Computed values

| Crystal | Symmetry | Theory | Result |
|---|---|---|---|
| Mn2B | I4/mcm | DFT-PBEsol | unit-cell volume (12 atoms) 102.0 Å³; volume per atom 8.498 Å³ |
| Ni5Al6 | Immm | HSE12s | unit-cell volume 273.5 Å³; number of formula units Z 2 |